CrIn$_{3}$F$_{6}$ (Fm$\bar{3}$m) | r²SCAN+U | average on-site plus induced spin moment μ$_{s}$ per Cr 3 μB